Simulation summary

| Formula | Symmetry | Method | Total magnetic moment per formula unit [Bohr magnetons] |
|---|---|---|---|
| WO3 | I-42d | HSEsol | 0.00 |